First-principles data

NdCoC2 [Cc] / r²SCAN / elastic constant (C44): 73.5 GPa / elastic constant (C55): 71.9 GPa / elastic constant (C66): 97.0 GPa / elastic constant (C15): 1.3 GPa / elastic constant (C25): 1.1 GPa / elastic constant (C35): 2.1 GPa
barium tantalum selenide BaTa3Se6 [P6_3/mcm] / r2SCAN+rVV10 (remark: metallic, and in good metals electrons carry most of the heat) / bulk over shear modulus: 1.76 / longitudinal sound speed: 3.74 km/s / transverse sound speed: 2.13 km/s / mean sound speed: 2.36 km/s / Debye temperature: 238 K / minimum lattice thermal conductivity: 0.51 W/(m K)
TiSn3SSe7 [Pm], -1.6% (001) biaxial strain / HSE06+D3(BJ) / computed band gap: 0.00 eV
ZnSbF5 [P2_1/c], 121Sb Mössbauer spectroscopy / r²SCAN / isomer shift against InSb (Sb): -8.03 mm/s / quadrupole coupling (Sb): 10.75 mm/s / field gradient Vzz (Sb): -24.5 ×10²¹ V/m² / field gradient's asymmetry (Sb): 0.04
W(110) on Sr-ended SrSnO3(010) (orthorhombic perovskite structure) / r2SCAN+rVV10 with HSE06 band edges / electron barrier: -0.25 eV
V2Rh5Pt5 intermetallic [C2/m] / r²SCAN / reflectance (450 nm): 75 % / reflectance (550 nm): 75 % / reflectance (633 nm): 75 % / reflectance (650 nm): 75 %
MgHf4Zr5 intermetallic [P4/mmm] / r²SCAN / mean Bader charge (Mg): 0.96 e / mean Bader charge (Hf): -0.24 e / mean Bader charge (Zr): 0.00 e
CN [Pnnm], at 600 K / r²SCAN / lattice thermal conductivity within one 100 nm grain (a): 68 W/(m K) / lattice thermal conductivity within one 100 nm grain (b): 54 W/(m K) / lattice thermal conductivity within one 100 nm grain (c): 160 W/(m K)